Ti5In2Al [I4/mmm]
functional: r²SCAN
density of states at the Fermi level: 0.83 per eV per atom